First-principles data

Within r2SCAN+rVV10, a-Ge0.35Te0.17Se0.48 (remark: a learned potential made the glass) is found to have an ε∞ of 8.86 and a static dielectric constant ε0 of 14.7. Within r2SCAN+rVV10, a-PbO–Bi2O3–Al2O3–SiO2 (54.8 mol% PbO, 18.3 mol% Bi2O3, 9.1 mol% Al2O3, 17.8 mol% SiO2) (remark: a learned potential made the glass) is found to have an ε∞ of 4.41 and a static dielectric constant ε0 of 17.4. amorphous Si68Al26Ca6 oxynitride with 45% N was studied in r2SCAN+rVV10 (remark: a learned potential made the glass), where its ε∞ equals 3.16 and its static dielectric constant ε0 equals 7.44. Within r2SCAN+rVV10, amorphous Ge29Se46S25 (remark: a learned potential made the glass) is found to have an ε∞ of 5.49 and a static dielectric constant ε0 of 7.40. amorphous Sn49Zn26In25 oxide was studied in r2SCAN+rVV10 (remark: a learned potential made the glass), where its ε∞ equals 4.31 and its static dielectric constant ε0 equals 15.1. Within r2SCAN+rVV10, a-Si0.5B0.3P0.2O1.95 (remark: a learned potential made the glass) is found to have an ε∞ of 2.22 and a static dielectric constant ε0 of 4.11. Within r2SCAN+rVV10, a-Al0.85La0.15O1.5 (remark: a learned potential made the glass) is found to have an ε∞ of 3.03 and a static dielectric constant ε0 of 11.0. a-B0.68Na0.17P0.15O1.48 was studied in r2SCAN+rVV10 (remark: a learned potential made the glass), where its ε∞ equals 2.25 and its static dielectric constant ε0 equals 5.00.